Computed values

orthorhombic ZrAgF$_{5}$ in Immm was studied in r2SCAN meta-GGA, where its average net Bader charge per Ag atom equals 0.84 e, its average net Bader charge per Zr atom equals 2.88 e and its average net Bader charge per F atom equals -0.75 e.
Within r2SCAN meta-GGA, hexagonal Rh$_{12}$Y$_{2}$Ge$_{7}$ in P$\bar{6}$ is found to have an average net Bader charge per Y atom of 1.81 e, an average net Bader charge per Rh atom of -0.46 e and an average net Bader charge per Ge atom of 0.27 e.
hexagonal BiHf$_{4}$SbP$_{2}$ in P$\bar{6}$m2 was studied in r2SCAN meta-GGA, where its average net Bader charge per Hf atom equals 1.61 e, its average net Bader charge per Bi atom equals -1.18 e, its average net Bader charge per Sb atom equals -1.29 e and its average net Bader charge per P atom equals -1.98 e.
Within r2SCAN+rVV10, trigonal HgRb$_{3}$Ge$_{2}$Br$_{9}$ in P$\bar{3}$m1 is found to have an average net Bader charge per Rb atom of 0.89 e, an average net Bader charge per Hg atom of 0.72 e, an average net Bader charge per Ge atom of 1.01 e and an average net Bader charge per Br atom of -0.60 e.
Within r2SCAN meta-GGA, monoclinic In$_{3}$ZnTi$_{6}$ in P2$_{1}$/m is found to have an average net Bader charge per Ti atom of 0.67 e, an average net Bader charge per Zn atom of -0.80 e and an average net Bader charge per In atom of -1.06 e.
HfZrO in P21/c was studied in r2SCAN meta-GGA, where its average net Bader charge per Hf atom equals 0.62 e, its average net Bader charge per Zr atom equals 0.87 e and its average net Bader charge per O atom equals -1.49 e.
Within r2SCAN meta-GGA, tetragonal Zn$_{4}$Ag$_{2}$Ba in I4/mmm is found to have an average net Bader charge per Ba atom of 1.11 e, an average net Bader charge per Ag atom of -0.31 e and an average net Bader charge per Zn atom of -0.12 e.
Within r2SCAN meta-GGA, tetragonal Rh$_{2}$YB$_{2}$ in I4/mmm is found to have an average net Bader charge per Y atom of 1.83 e, an average net Bader charge per Rh atom of -0.61 e and an average net Bader charge per B atom of -0.31 e.